formula & space group & functional & result \\
\hline
orthorhombic CuGaSSe & I212121 & r2SCAN & Cu phonon band center 118 cm^-1; Ga phonon band center 177 cm^-1; Se phonon band center 168 cm^-1; S phonon band center 276 cm^-1 \\
rhombohedral Bi2S3 & R-3c & r²SCAN+rVV10 & Bi phonon band center 71 cm^-1; S phonon band center 185 cm^-1 \\
orthorhombic CaCrMg2N4 & Pmn21 & r2SCAN & Ca phonon band center 216 cm^-1; Mg phonon band center 317 cm^-1; Cr phonon band center 410 cm^-1; N phonon band center 519 cm^-1 \\
monoclinic IrO5P & C2/c & r2SCAN & mean phonon frequency 482 cm^-1; Debye temp. (from avg. phonon frequency) 925 K; largest phonon DOS gap 193 cm^-1; zero-point vibrational energy (ZPVE) 89.7 meV atom⁻¹; specific heat capacity at constant volume cV (T = 298 K) 0.376 J/(g K) \\
trigonal AgO6SbW & P-31c & r2SCAN & Ag phonon band center 74 cm^-1; W phonon band center 168 cm^-1; Sb phonon band center 220 cm^-1; O phonon band center 458 cm^-1 \\
CdZnTe2 & R3m & r²SCAN+rVV10 & Cd phonon band center 101 cm^-1; Zn phonon band center 130 cm^-1; Te phonon band center 110 cm^-1 \\
orthorhombic N3NaSi2 & Cmc21 & r2SCAN & Na phonon band center 221 cm^-1; Si phonon band center 537 cm^-1; N phonon band center 643 cm^-1 \\
rhombohedral Se2TbTl & R-3m & r²SCAN+rVV10 & Tl phonon band center 44 cm^-1; Tb phonon band center 103 cm^-1; Se phonon band center 130 cm^-1 \\
tetragonal GeIn4Sb2Te & I-42m & r²SCAN+rVV10 & mean phonon frequency 120 cm^-1; Debye temp. (from avg. phonon frequency) 230 K; largest phonon DOS gap 30 cm^-1; zero-point vibrational energy (ZPVE) 22.3 meV atom⁻¹; specific heat capacity at constant volume cV (T = 298 K) 0.213 J/(g K) \\
orthorhombic AsBa2BiMg & Cmc21 & r²SCAN+rVV10 & Ba phonon band center 83 cm^-1; Mg phonon band center 199 cm^-1; Bi phonon band center 72 cm^-1; As phonon band center 122 cm^-1 \\
tetragonal As2Ba2Mn3O2 & I4/mmm & r2SCAN & mean phonon frequency 179 cm^-1; Debye temp. (from avg. phonon frequency) 344 K; largest phonon DOS gap 10 cm^-1; zero-point vibrational energy (ZPVE) 33.4 meV atom⁻¹; specific heat capacity at constant volume cV (T = 298 K) 0.336 J/(g K) \\
orthorhombic Fe2MnSn3 & Cmmm & r2SCAN & Mn phonon band center 204 cm^-1; Fe phonon band center 192 cm^-1; Sn phonon band center 121 cm^-1 \\
In4AsP3 & P-43m & r²SCAN+rVV10 & In phonon band center 122 cm^-1; As phonon band center 180 cm^-1; P phonon band center 289 cm^-1 \\
B2 CdSc & Pm-3m & r2SCAN & Sc phonon band center 172 cm^-1; Cd phonon band center 88 cm^-1 \\
δ-GeMn2O4 & - & r²SCAN+U & Mn phonon band center 198 cm^-1; Ge phonon band center 272 cm^-1; O phonon band center 447 cm^-1 \\
monoclinic InO4Ru & P2/c & r2SCAN & In phonon band center 166 cm^-1; Ru phonon band center 267 cm^-1; O phonon band center 447 cm^-1 \\